First-principles data

With r²SCAN, we obtain for Rh3 Te8 [P2₁/c] a cell volume V of 549.3 Å³, a number of formula units Z of 2 and a volume per atom of 24.97 Å³.